Computed values

crystal, symmetry, functional, cell volume V [Å³], number of formula units Z, volume per atom [Å³]
Gd3InS6, Pnnm, DFT-r2SCAN, 874.8, 4, 21.87